Computed values

We ran DFT-r2SCAN on CoGeNd (P4/nmm) and found that its main component Vzz of the EFG tensor at Co is -2.43 ×10²¹ V/m², its EFG asymmetry parameter η at the Co site is 0.16, its modulus of the cobalt nuclear quadrupole coupling e²Qq/h is 24.7 MHz, its highest Co NQR frequency is 5.27 MHz, its main component Vzz of the EFG tensor at Ge is 1.16 ×10²¹ V/m² and its EFG asymmetry parameter η at the Ge site is 0.70. When Li2SiSrTe4 (I-42m) is calculated with r2SCAN+rVV10, the main component Vzz of the EFG tensor at Li is 0.149 ×10²¹ V/m², the EFG asymmetry parameter η at the Li site is 0.00, the modulus of the lithium nuclear quadrupole coupling e²Qq/h is 0.144 MHz, the highest Li NQR frequency is 0.072 MHz, the main component Vzz of the EFG tensor at Sr is -1.03 ×10²¹ V/m² and the EFG asymmetry parameter η at the Sr site is 0.00. When BaF10Te2 (C2/c) is calculated with r2SCAN+rVV10, the main component Vzz of the EFG tensor at Ba is 6.27 ×10²¹ V/m², the EFG asymmetry parameter η at the Ba site is 0.64, the modulus of the barium nuclear quadrupole coupling e²Qq/h is 35.8 MHz, the highest Ba NQR frequency is 19.0 MHz, the main component Vzz of the EFG tensor at Te is -35.7 ×10²¹ V/m² and the EFG asymmetry parameter η at the Te site is 0.02. When MgRu4V3 (P4/mmm) is calculated with DFT-r2SCAN, the main component Vzz of the EFG tensor at Mg is 0.07 ×10²¹ V/m², the EFG asymmetry parameter η at the Mg site is 0.00, the modulus of the magnesium nuclear quadrupole coupling e²Qq/h is 0.354 MHz and the highest Mg NQR frequency is 0.106 MHz. When C12H12Br6N6Re (P-1) is calculated with r2SCAN+rVV10, the main component Vzz of the EFG tensor at Re is 8.69 ×10²¹ V/m², the EFG asymmetry parameter η at the Re site is 0.17, the modulus of the rhenium nuclear quadrupole coupling e²Qq/h is 407 MHz and the highest Re NQR frequency is 122 MHz. When MgO6Pd2Pt (Cmmm) is calculated with DFT-r2SCAN, the main component Vzz of the EFG tensor at Mg is 2.16 ×10²¹ V/m², the EFG asymmetry parameter η at the Mg site is 0.33, the modulus of the magnesium nuclear quadrupole coupling e²Qq/h is 10.4 MHz and the highest Mg NQR frequency is 3.05 MHz. We ran r2SCAN+rVV10 on As3La8SSe4 (R-3m) and found that its main component Vzz of the EFG tensor at As is -0.89 ×10²¹ V/m², its EFG asymmetry parameter η at the As site is 0.83, its modulus of the arsenic nuclear quadrupole coupling e²Qq/h is 6.68 MHz, its highest As NQR frequency is 3.70 MHz, its main component Vzz of the EFG tensor at S is 0.53 ×10²¹ V/m² and its EFG asymmetry parameter η at the S site is 0.00. When Cs3Rb2OsO6 (C2/m) is calculated with DFT-r2SCAN, the main component Vzz of the EFG tensor at Rb is 10.3 ×10²¹ V/m², the EFG asymmetry parameter η at the Rb site is 0.10, the modulus of the rubidium nuclear quadrupole coupling e²Qq/h is 33.2 MHz and the highest Rb NQR frequency is 16.6 MHz.